Computed values

Experiment gives unstrained Pt (Fm-3m) an electron–phonon coupling constant of 0.6 (empirical, from tunnelling, Tc and specific heat). We ran r²SCAN on Pt [Fm-3m] (+1.2% shear strain between [110] and [001]) and found that its electron-phonon coupling constant λ is 0.692 and its electrons' mean free path at 300 K is 5.083 nm.